Crystal & Space group & Theory & Total spin moment per formula unit [μB] \\
\hline
rhombohedral Ba9O24Sc2Si6 & R-3 & r2SCAN & 0.00 \\